First-principles data

Formula & Space group & Method & Band gap pressure coefficient [meV/GPa] & Calculated ∂E_g/∂(ln V) [eV] & Calculated rate of change of the minimum vertical gap with the natural logarithm of volume [eV] & Bulk modulus −V(∂P/∂V) [GPa] \\
\hline
Pb6(Te2O6)(TeO3)2Br4 & C2/m, No. 12 & DFT-r2SCAN & -22.3 & 0.83 & 0.85 & 37.0 \\
CsLiSO3·2H2O & Cm & DFT-r2SCAN & 166 & -4.29 & -2.15 & 25.9 \\
FrSrAs & P4/nmm, No. 129 & r2SCAN+rVV10 & 153 & -3.10 & -2.52 & 20.2 \\
Y2MgSnO6 & R3 & DFT-r2SCAN & 57.0 & -7.08 & -6.40 & 124 \\